Simulation summary

GaSn4Sb5 (R3m) was studied in hybrid DFT (HSE06), where its theoretical energy gap equals 0.48 eV. monoclinic Sc<sub>2</sub>CuO<sub>4</sub> (P2<sub>1</sub>/m) was studied in DFT (r2SCAN), where its theoretical energy gap equals 1.08 eV. Within DFT (r2SCAN), tetragonal InPtRhMn (I-4m2) is found to have a theoretical energy gap of 0.00 eV. rhombohedral Ga<sub>4</sub>CdP<sub>4</sub>Se (R3m) (+1.8% [1-100]/[11-20] shear strain) was studied in hybrid DFT (HSE06), where its theoretical energy gap equals 2.03 eV. Within r2SCAN0, orthorhombic FeLa<sub>4</sub>Sb<sub>2</sub>Se<sub>10</sub> (Pbcm) (structure from r2SCAN with the rVV10 vdW correction) is found to have a theoretical energy gap of 2.61 eV. Within DFT (r2SCAN), triclinic Ru<sub>7</sub>Si<sub>8</sub> (P1) is found to have a theoretical energy gap of 0.00 eV. Within hybrid DFT (HSE06), monoclinic UTlRb<sub>2</sub>Te<sub>4</sub> (P2/m) is found to have a theoretical energy gap of 0.00 eV. KBaCdPTe (Cmc21) was studied in hybrid DFT (HSE06), where its theoretical energy gap equals 1.57 eV. Within hybrid DFT (HSE06), orthorhombic IrIn<sub>10</sub>S<sub>10</sub> (Pbam) is found to have a theoretical energy gap of 0.00 eV. Within hybrid DFT (HSE06), a disordered solid solution of Cu<sub>2</sub>HgSiSe<sub>2.5</sub>S<sub>1.5</sub> (Pmn2<sub>1</sub>) is found to have a theoretical energy gap of 1.26 eV. In the lab, unstrained C (graphite, P63/mmc) shows a band gap of 0.0 eV (0 K). hexagonal graphite (C) (uniaxial strain ε = +1% along [1-100]) was studied in hybrid DFT (HSE06), where its theoretical energy gap equals 0.00 eV. orthorhombic AlBiAg<sub>2</sub>Se<sub>4</sub> (Pmn2<sub>1</sub>) was studied in hybrid DFT (HSE06), where its theoretical energy gap equals 1.46 eV. tetragonal Rh<sub>5</sub>Os<sub>4</sub> (I4/mmm) (with the lattice vectors of Os<sub>4</sub>Pt<sub>5</sub>) was studied in DFT (r2SCAN), where its theoretical energy gap equals 0.00 eV. Within r2SCAN+U, monoclinic MnNiNd<sub>2</sub>O<sub>6</sub> (C2/m) (remark: 4f levels left out) is found to have a theoretical energy gap of 1.78 eV. Within DFT (r2SCAN), orthorhombic In<sub>5</sub>Pd<sub>7</sub> (Immm) is found to have a theoretical energy gap of 0.00 eV. Within hybrid DFT (HSE06), monoclinic C<sub>16</sub>H<sub>17</sub>N<sub>5</sub>O<sub>2</sub> (Cc) is found to have a theoretical energy gap of 3.68 eV. The (001) surface of Ti8AlSb2 (C2/m) (12.7 Å film) was studied in HISS, where its theoretical energy gap equals 0.00 eV. monoclinic Ca<sub>5</sub>SrSb<sub>4</sub> (C2/m) was studied in hybrid DFT (HSE06), where its theoretical energy gap equals 0.83 eV. tetragonal In<sub>8</sub>Cu<sub>2</sub>AuAg (I4/mmm) was studied in DFT (r2SCAN), where its theoretical energy gap equals 0.00 eV. rhombohedral Li<sub>2</sub>ZnC<sub>2</sub>O<sub>6</sub> (R-3) was studied in hybrid DFT (HSE06), where its theoretical energy gap equals 5.74 eV. Within hybrid DFT (HSE06), orthorhombic Y<sub>2</sub>Li<sub>3</sub>CsS<sub>5</sub> (Cmcm) is found to have a theoretical energy gap of 3.53 eV. SrCa2Al6C6 (P-3m1) was studied in evGW0, where its theoretical energy gap equals 1.50 eV. Within hybrid DFT (HSE06), orthorhombic VRb<sub>2</sub>As<sub>2</sub> (Ibam) is found to have a theoretical energy gap of 0.82 eV. trigonal Ga<sub>5</sub>InSb<sub>6</sub> (P3m1) (under biaxial strain of -3% in the (10-10) plane, other dimensions fixed) was studied in HSE12s, where its theoretical energy gap equals 0.30 eV. orthorhombic ZnCu<sub>2</sub>SiS<sub>3</sub>Te (Amm2) (Cm ordering, 42% unlike pairs) was studied in evGW0@r2SCAN, where its theoretical energy gap equals 1.57 eV. Within HSE06+D3, LaHTeSe (Pm) is found to have a theoretical energy gap of 2.52 eV. Pd3PtBi4 (Cm) was studied in DFT (r2SCAN), where its theoretical energy gap equals 0.00 eV. cubic AlIrFe<sub>2</sub> (F-43m) was studied in DFT (r2SCAN), where its theoretical energy gap equals 0.00 eV. Within DFT (PBEsol), monoclinic InY<sub>5</sub>N<sub>6</sub> (P2/m) is found to have a theoretical energy gap of 0.56 eV. cubic RhCaKH<sub>6</sub> (F-43m) was studied in hybrid DFT (HSE06), where its theoretical energy gap equals 4.26 eV. monoclinic U<sub>2</sub>ScRb<sub>3</sub>S<sub>6</sub> (C2/m) was studied in hybrid DFT (HSE06), where its theoretical energy gap equals 0.66 eV. Within PBEsol+DMFT, orthorhombic ZnCoSc (Imma) is found to have a theoretical energy gap of 0.00 eV.